{"formula": "Ag2BeSnSe4", "sg": "I-4", "xc": "r²SCAN+rVV10", "vibrational Helmholtz free energy at 50 K [meV/atom]": 29, "vibrational Helmholtz free energy at 100 K [meV/atom]": 23, "vibrational Helmholtz free energy at 200 K [meV/atom]": -2, "vibrational Helmholtz free energy at 298 K [meV/atom]": -37, "vibrational Helmholtz free energy at 600 K [meV/atom]": -189, "vibrational Helmholtz free energy at 1000 K [meV/atom]": -448}
{"formula": "tetragonal Ca3 N2 O1 Zn1", "sg": "P4/mmm", "xc": "r²SCAN", "vibrational Helmholtz free energy at 50 K [meV/atom]": 54, "vibrational Helmholtz free energy at 100 K [meV/atom]": 53, "vibrational Helmholtz free energy at 200 K [meV/atom]": 43, "vibrational Helmholtz free energy at 298 K [meV/atom]": 24, "vibrational Helmholtz free energy at 600 K [meV/atom]": -72, "vibrational Helmholtz free energy at 1000 K [meV/atom]": -257}
{"formula": "rhombohedral N2 O6 Zn1", "sg": "R-3", "xc": "r²SCAN", "vibrational Helmholtz free energy at 50 K [meV/atom]": 104, "vibrational Helmholtz free energy at 100 K [meV/atom]": 102, "vibrational Helmholtz free energy at 200 K [meV/atom]": 92, "vibrational Helmholtz free energy at 298 K [meV/atom]": 76, "vibrational Helmholtz free energy at 600 K [meV/atom]": -3, "vibrational Helmholtz free energy at 1000 K [meV/atom]": -157}
{"formula": "rhombohedral ordered Bi2Te1.5Se1.5", "sg": "R3m", "xc": "r²SCAN+rVV10", "vibrational Helmholtz free energy at 50 K [meV/atom]": 15, "vibrational Helmholtz free energy at 100 K [meV/atom]": 7, "vibrational Helmholtz free energy at 200 K [meV/atom]": -25, "vibrational Helmholtz free energy at 298 K [meV/atom]": -69, "vibrational Helmholtz free energy at 600 K [meV/atom]": -249, "vibrational Helmholtz free energy at 1000 K [meV/atom]": -548}